formula, space group, method, result
CaPd₂Sn₂, "C2/m, #12", r2SCAN, interband contribution to ε2 at 0.5 eV 33; interband contribution to ε2 at 0.75 eV 27; interband contribution to ε2 at 1 eV 26; interband contribution to ε2 at 1.25 eV 21; interband contribution to ε2 at 1.5 eV 19; interband contribution to ε2 at 2 eV 14
HSr₉Tl₄, "I4/m, #87", r2SCAN, interband contribution to ε2 at 3 eV 6.5; interband contribution to ε2 at 5 eV 3.6
CCa₂Ga₂Ru₂, "C2/m, #12", r2SCAN, interband contribution to ε2 at 3 eV 11; interband contribution to ε2 at 5 eV 5.5
PdS₂Se₄Ta₂, "C2/m, #12", r2SCAN+rVV10, interband contribution to ε2 at 0.5 eV 5.7; interband contribution to ε2 at 0.75 eV 3.8; interband contribution to ε2 at 1 eV 7.7; interband contribution to ε2 at 1.25 eV 5.4; interband contribution to ε2 at 1.5 eV 6.1; interband contribution to ε2 at 2 eV 8.0
CuFeO, "P4/nmm, #129", r2SCAN, interband contribution to ε2 at 0.5 eV 28; interband contribution to ε2 at 0.75 eV 41; interband contribution to ε2 at 1 eV 30; interband contribution to ε2 at 1.25 eV 19; interband contribution to ε2 at 1.5 eV 12; interband contribution to ε2 at 2 eV 8.8
Al₈LaSc₃, "P3m1, #156", r2SCAN, interband contribution to ε2 at 0.5 eV 78; interband contribution to ε2 at 0.75 eV 49; interband contribution to ε2 at 1 eV 38; interband contribution to ε2 at 1.25 eV 28; interband contribution to ε2 at 1.5 eV 27; interband contribution to ε2 at 2 eV 27
CaIr₂TaTi, "I4̄m2, #119", r2SCAN, interband contribution to ε2 at 3 eV 11; interband contribution to ε2 at 5 eV 13
Cu₉S₅, "R3̄m, #166", r2SCAN, interband contribution to ε2 at 3 eV 4.8; interband contribution to ε2 at 5 eV 8.1